r2SCAN+D3(BJ) predicts that γ-GaSe (R3m) has a unit cell volume (hexagonal axes, 12 atoms) of 294.4 Å³.